Formula  Symmetry  Method  Remark  Bulk elastic modulus [GPa]
tetragonal cobalt nickel magnesium nitride Co2NiMgN  #123  hybrid DFT (HSE06)  doubtful: the cell isn't fully relaxed  164
hexagonal calcium magnesium copper phosphide Ca2Mg2CuP3  #194  DFT (r2SCAN)  -  68
triclinic C5H9N3S  #2  r²SCAN+rVV10  -  14
cubic VMnFeGa intermetallic  #216  DFT (r2SCAN)  -  122